First-principles data

[r2SCAN meta-GGA] orthorhombic Rb2PbF4 in Pbam: electron band mass = 1.10 m_0
[r2SCAN meta-GGA] triclinic Au6GaGe in P-1: optical absorption per unit volume of a small spherical particle in water between 400 and 700 nm = 15 μm²/μm³, optical absorption per unit volume of a small spherical particle in water between 700 and 1350 nm = 2.5 μm²/μm³
[HSE06 hybrid DFT] orthorhombic RbUReO6 in Imm2: magnitude of the largest U magnetic moment within atomic spheres = 0.93 μ_B, magnitude of the largest Re magnetic moment within atomic spheres = 0.35 μ_B
[r2SCAN meta-GGA] Ta2NbFe8Al in P3m1: Fermi-level density of states g(E_F) in the presence of SOC = 0.67 per eV per atom, cohesive energy with SOC = 5.24 eV/atom
[r2SCAN+rVV10] cubic ordered ZnTe0.75Se0.25 in P-43m: static dielectric constant κ = 10.2
[HSE06 hybrid DFT] Tl3Pu3SnS8 in R-3m: theoretical band-gap energy = 0.43 eV
[r2SCAN meta-GGA] tetragonal ZrTi2Rh3 in P4/mmm: worst-axis resistivity scaling figure of merit ρ_0 × λ = 26.0 ×10⁻¹⁶ Ω m², current spin polarization = 3 %
[DFT (PBEsol)] monoclinic BaGa2O4 in C2: bulk elastic modulus = 72 GPa
[r2SCAN meta-GGA] Ba8RhPt2Sn in Cmmm: volume per atom = 46.3 Å³/atom
[r2SCAN+rVV10] trigonal Au2SnTe3 in P-3m1: Fermi-level density of states g(E_F) in the presence of SOC = 0.40 per eV per atom
[r2SCAN meta-GGA] orthorhombic V3Rh3Pd2 in Immm: Pd-site V_zz = 3.43 ×10²¹ V/m², EFG asymmetry parameter η at the Pd site = 0.48, magnitude of e²qQ/h at the Pd site = 54.7 MHz, Pd NQR frequency ν_NQR (highest line) = 15.7 MHz
[r2SCAN+rVV10 with HSE06 band edges] 3R-WS2 in R3m, Tb at the W position (Tb_W), growth conditions giving the lowest defect formation energy (remark: further charges may be stable): E_f(q = -1, E_F = E_VBM) = 4.27 eV